compound & space group & theory & remark & result \\
\hline
Eu3Sn2Se2Te3 & C2/m & PBEsol & another spin order may be lower & magnetic moment per formula unit 21.0 μB \\
Zn4Te3Se & Pmm2 & HSE06+D3 & - & total spin moment 0.00 μB/formula unit \\
VTi2Si2C5 & P3m1 & AM05 & - & total spin moment 0.00 μB/formula unit \\
Co2TiSi & Fm-3m & r2SCAN+D3 & - & magnetic moment 2.0 μB/formula unit \\